When V2IrNi2Si4 [P3m1] is calculated with SCAN+rVV10, the volume of the conventional unit cell (Z = 1) is 125.9 Å³. We ran PET-OMat-S (machine-learned potential) on TiNbN2 [I41/amd] and found that its volume of the conventional unit cell (16 atoms) is 165.7 Å³. When Cs2WBr6 [Fm-3m] is calculated with DFT (PBEsol) (remark: doubtful: a missing or small moment may come from starting with too little spin, or none), the volume of the conventional unit cell (36 atoms) is 1176 Å³. We ran r2SCAN meta-GGA on Cs3Ag2I [P4/mmm] and found that its volume of the conventional unit cell is 275.7 Å³ and its number of formula units Z is 1. When ScSbS3 [P21/m] is calculated with r²SCAN+rVV10, the volume of the conventional unit cell is 255.1 Å³, the number of atoms in the cell is 10 and the volume per atom is 25.51 Å³. When C4H8N10S8 [P-1] is calculated with PET-MAD-S 1.6+D3(BJ) (machine-learned potential), the volume of the conventional unit cell (30 atoms) is 405.8 Å³ and the volume per atom is 13.53 Å³. When YNb2Mo2Fe8 [P6/mmm] is calculated with r2SCAN meta-GGA, the volume of the conventional unit cell is 187.3 Å³, the number of atoms in the cell is 13 and the volume per atom is 14.41 Å³. When Gd3InO6 [R-3] is calculated with r²SCAN+rVV10, the volume of the conventional unit cell (hexagonal axes, Z = 6) is 895.2 Å³. When LiY4CuO8 [Cmmm] is calculated with r2SCAN meta-GGA, the volume of the conventional unit cell (Z = 2) is 340.2 Å³. When hexagonal La2O3 [P-3m1] is calculated with r²SCAN+SOC, the volume of the conventional unit cell (Z = 1) is 82.15 Å³. When LiH2SI [Pmma] is calculated with r²SCAN+D4, the volume of the conventional unit cell is 197.4 Å³ and the number of formula units Z is 2. We ran DFT (PBEsol) on CsCaInBr6 [P312] and found that its volume of the conventional unit cell (Z = 1) is 358.6 Å³ and its volume per atom is 39.85 Å³. When GeSbSe3 [R-3] is calculated with r²SCAN+D3(BJ), the volume of the conventional unit cell (hexagonal axes, 30 atoms) is 804.1 Å³. We ran r²SCAN+rVV10 on CaPb2US6 [P21/c] and found that its volume of the conventional unit cell (Z = 2) is 504.4 Å³. When AgSnF5 [C2/c] is calculated with r2SCAN meta-GGA, the volume of the conventional unit cell is 462.0 Å³ and the number of formula units Z is 4. We ran DFT (PBEsol) on Cd3SeTe2 [Cc] and found that its volume of the conventional unit cell (24 atoms) is 768.5 Å³ and its volume per atom is 32.02 Å³. When SnSb [I4mm] is calculated with DFT (PBEsol), the volume of the conventional unit cell is 117.1 Å³, the number of formula units Z is 2 and the volume per atom is 29.28 Å³. We ran MACE-MPA-0 (machine-learned potential) on Ir2N [Fm-3m] and found that its volume of the conventional unit cell (12 atoms) is 143.9 Å³. When WMoTeS2Se [Pm] is calculated with r²SCAN+rVV10, the volume of the conventional unit cell (12 atoms) is 249.7 Å³. When YAg2Pb2 [I4/mmm] is calculated with BLYP (remark: doubtful: it relaxed to a cell whose proportions differ from the given one's by over 8%), the volume of the conventional unit cell (Z = 2) is 281.2 Å³. We ran r2SCAN meta-GGA on Cd2MgSe2Te [P3m1] and found that its volume of the conventional unit cell is 181.6 Å³ and its number of atoms in the cell is 6. When Al3P2As [I-4m2] is calculated with DFT-LDA, the volume of the conventional unit cell is 251.2 Å³ and the number of atoms in the cell is 12. When Zr3Be4H [Imm2] is calculated with r2SCAN meta-GGA, the volume of the conventional unit cell (Z = 2) is 214.2 Å³. We ran DFT (PBEsol) on SrGaSi [I41md] and found that its volume of the conventional unit cell (Z = 4) is 274.6 Å³ and its volume per atom is 22.88 Å³.